DFT results

We ran DFT-r2SCAN on La$_{2}$(HPO$_{3}$)$_{3}$·2H$_{2}$O (P$\bar{1}$, #2) and found that its square root of the a-axis mean-square displacement of P at 298 K is 0.098 Å, its b-axis RMS displacement of P at 298 K is 0.097 Å, its rms vibrational amplitude of phosphorus in the c direction at 298 K is 0.096 Å, its square root of the a-axis mean-square displacement of O at 298 K is 0.137 Å, its b-axis RMS displacement of O at 298 K is 0.131 Å and its rms vibrational amplitude of oxygen in the c direction at 298 K is 0.138 Å.
We ran r2SCAN+U+rVV10 on Rb2LiCrI6 (C2/m) and found that its square root of the a-axis mean-square displacement of Cr at 298 K is 0.136 Å, its b-axis RMS displacement of Cr at 298 K is 0.135 Å, its rms vibrational amplitude of chromium in the c direction at 298 K is 0.143 Å, its square root of the a-axis mean-square displacement of I at 298 K is 0.177 Å, its b-axis RMS displacement of I at 298 K is 0.176 Å and its rms vibrational amplitude of iodine in the c direction at 298 K is 0.171 Å.
When La$_{2}$FeAlO$_{6}$ (lanthanum iron aluminum oxide) (R$\bar{3}$, #148) is calculated with r2SCAN+U, the rms vibrational amplitude of lanthanum in the c direction at 298 K is 0.074 Å, the root-mean-square displacement of lanthanum perpendicular to the c axis at 298 K is 0.070 Å, the rms vibrational amplitude of iron in the c direction at 298 K is 0.060 Å, the root-mean-square displacement of iron perpendicular to the c axis at 298 K is 0.060 Å, the rms vibrational amplitude of aluminum in the c direction at 298 K is 0.058 Å and the root-mean-square displacement of aluminum perpendicular to the c axis at 298 K is 0.059 Å.
When CaRu2As2 (I4/mmm) is calculated with DFT-r2SCAN, the rms vibrational amplitude of calcium in the c direction at 298 K is 0.096 Å, the root-mean-square displacement of calcium perpendicular to the c axis at 298 K is 0.102 Å, the rms vibrational amplitude of ruthenium in the c direction at 298 K is 0.091 Å, the root-mean-square displacement of ruthenium perpendicular to the c axis at 298 K is 0.060 Å, the rms vibrational amplitude of arsenic in the c direction at 298 K is 0.080 Å and the root-mean-square displacement of arsenic perpendicular to the c axis at 298 K is 0.070 Å.
We ran DFT-r2SCAN on Ba$_{4}$ZrN$_{4}$ (barium zirconium nitride) (P$\bar{1}$, #2) and found that its square root of the a-axis mean-square displacement of Ba at 298 K is 0.110 Å, its b-axis RMS displacement of Ba at 298 K is 0.117 Å, its rms vibrational amplitude of barium in the c direction at 298 K is 0.112 Å, its square root of the a-axis mean-square displacement of Zr at 298 K is 0.085 Å, its b-axis RMS displacement of Zr at 298 K is 0.088 Å and its rms vibrational amplitude of zirconium in the c direction at 298 K is 0.085 Å.
When Ca$_{2}$Sr$_{2}$As$_{2}$O (I4/mmm, #139) is calculated with r2SCAN+rVV10, the rms vibrational amplitude of strontium in the c direction at 298 K is 0.089 Å, the root-mean-square displacement of strontium perpendicular to the c axis at 298 K is 0.103 Å, the rms vibrational amplitude of calcium in the c direction at 298 K is 0.103 Å, the root-mean-square displacement of calcium perpendicular to the c axis at 298 K is 0.084 Å, the rms vibrational amplitude of arsenic in the c direction at 298 K is 0.084 Å and the root-mean-square displacement of arsenic perpendicular to the c axis at 298 K is 0.089 Å.
We ran DFT-r2SCAN on CsReH$_{5}$P$_{3}$O$_{12}$ (P$\bar{1}$, #2) and found that its square root of the a-axis mean-square displacement of H at 298 K is 0.185 Å, its b-axis RMS displacement of H at 298 K is 0.197 Å, its rms vibrational amplitude of hydrogen in the c direction at 298 K is 0.172 Å, its square root of the a-axis mean-square displacement of P at 298 K is 0.121 Å, its b-axis RMS displacement of P at 298 K is 0.131 Å and its rms vibrational amplitude of phosphorus in the c direction at 298 K is 0.113 Å.
When Al$_{2}$Se$_{4}$O$_{11}$ (Pc, #7) is calculated with DFT-r2SCAN, the square root of the a-axis mean-square displacement of Al at 298 K is 0.073 Å, the b-axis RMS displacement of Al at 298 K is 0.078 Å, the rms vibrational amplitude of aluminum in the c direction at 298 K is 0.072 Å, the square root of the a-axis mean-square displacement of Se at 298 K is 0.082 Å, the b-axis RMS displacement of Se at 298 K is 0.077 Å and the rms vibrational amplitude of selenium in the c direction at 298 K is 0.081 Å.
When vanadium tetraphosphide (VP$_{4}$) (C2/c, #15) is calculated with DFT-r2SCAN, the square root of the a-axis mean-square displacement of V at 298 K is 0.062 Å, the b-axis RMS displacement of V at 298 K is 0.063 Å, the rms vibrational amplitude of vanadium in the c direction at 298 K is 0.081 Å, the square root of the a-axis mean-square displacement of P at 298 K is 0.067 Å, the b-axis RMS displacement of P at 298 K is 0.073 Å and the rms vibrational amplitude of phosphorus in the c direction at 298 K is 0.078 Å.
When PbGeP$_{2}$O$_{8}$ (C2/c, #15) is calculated with DFT-r2SCAN, the square root of the a-axis mean-square displacement of P at 298 K is 0.074 Å, the b-axis RMS displacement of P at 298 K is 0.061 Å, the rms vibrational amplitude of phosphorus in the c direction at 298 K is 0.068 Å, the square root of the a-axis mean-square displacement of O at 298 K is 0.091 Å, the b-axis RMS displacement of O at 298 K is 0.089 Å and the rms vibrational amplitude of oxygen in the c direction at 298 K is 0.092 Å.
When CuIn$_{4}$SnS$_{8}$ (copper indium tin sulfide) (R3m, #160) is calculated with DFT-r2SCAN, the rms vibrational amplitude of copper in the c direction at 298 K is 0.151 Å, the root-mean-square displacement of copper perpendicular to the c axis at 298 K is 0.128 Å, the rms vibrational amplitude of indium in the c direction at 298 K is 0.114 Å, the root-mean-square displacement of indium perpendicular to the c axis at 298 K is 0.103 Å, the rms vibrational amplitude of tin in the c direction at 298 K is 0.090 Å and the root-mean-square displacement of tin perpendicular to the c axis at 298 K is 0.114 Å.
When ordered Mg$_{0.5}$Zn$_{0.5}$O (Pmc2$_{1}$, #26) is calculated with DFT-r2SCAN, the square root of the a-axis mean-square displacement of O at 298 K is 0.080 Å, the b-axis RMS displacement of O at 298 K is 0.079 Å and the rms vibrational amplitude of oxygen in the c direction at 298 K is 0.083 Å.
When BaAl$_{4}$S$_{7}$ (barium aluminum sulfide) (Pmn2$_{1}$, #31) is calculated with DFT-r2SCAN, the square root of the a-axis mean-square displacement of S at 298 K is 0.105 Å, the b-axis RMS displacement of S at 298 K is 0.113 Å and the rms vibrational amplitude of sulfur in the c direction at 298 K is 0.111 Å.
We ran r2SCAN+rVV10 on TaS$_{4}$ (tantalum sulfide) (C2/c, #15) and found that its square root of the a-axis mean-square displacement of Ta at 298 K is 0.102 Å, its b-axis RMS displacement of Ta at 298 K is 0.120 Å, its rms vibrational amplitude of tantalum in the c direction at 298 K is 0.110 Å, its square root of the a-axis mean-square displacement of S at 298 K is 0.124 Å, its b-axis RMS displacement of S at 298 K is 0.141 Å and its rms vibrational amplitude of sulfur in the c direction at 298 K is 0.132 Å.
We ran DFT-r2SCAN on Gd$_{2}$Pd$_{2}$O$_{5}$ (gadolinium palladium oxide) (P4$_{2}$/m, #84) and found that its rms vibrational amplitude of gadolinium in the c direction at 298 K is 0.072 Å, its root-mean-square displacement of gadolinium perpendicular to the c axis at 298 K is 0.071 Å, its rms vibrational amplitude of palladium in the c direction at 298 K is 0.058 Å, its root-mean-square displacement of palladium perpendicular to the c axis at 298 K is 0.064 Å, its rms vibrational amplitude of oxygen in the c direction at 298 K is 0.073 Å and its root-mean-square displacement of oxygen perpendicular to the c axis at 298 K is 0.079 Å.
We ran DFT-r2SCAN on ZrCaGeO$_{5}$ (P$\bar{1}$, #2) and found that its square root of the a-axis mean-square displacement of Ge at 298 K is 0.065 Å, its b-axis RMS displacement of Ge at 298 K is 0.061 Å, its rms vibrational amplitude of germanium in the c direction at 298 K is 0.075 Å, its square root of the a-axis mean-square displacement of O at 298 K is 0.086 Å, its b-axis RMS displacement of O at 298 K is 0.086 Å and its rms vibrational amplitude of oxygen in the c direction at 298 K is 0.095 Å.